Calculated properties

At the PET-OMat-S (machine-learned potential) level, phosphorus on the silicon site (next to 4 Si) in GeSi₃ (P4̄m2, No. 115) (1-in-24 replacement) shows a substitution energy of 0.1 eV.
According to LDA, bismuth on the tellurium site in WMoS₂Te₂ (P6̄m2, No. 187) (1-in-8 replacement) (remark: doubtful: it includes the strain energy of another functional's geometry) has a substitution energy of 1.1 eV.